Compound, Symmetry, Functional, Elastic Debye temperature [K]
TiVC2, P4/mmm, GGA-PBEsol, 973.5